Within r²SCAN+rVV10, Gd2GeCl2 (P-3m1) (at 600 K) is found to have a lattice thermal conductivity (κ_l) along [100] of 3.9 W/m·K, a phonon thermal conductivity along b of 3.9 W/m·K and a c-axis phonon thermal conductivity k_ph of 0.49 W/m·K. Within r²SCAN+U, Mg₇NiSi₄O₁₆ (P-1, No. 2) (at a temperature of 600 K) is found to have a lattice thermal conductivity (κ_l) along [100] of 6.4 W/m·K, a phonon thermal conductivity along b of 5.4 W/m·K and a c-axis phonon thermal conductivity k_ph of 3.0 W/m·K.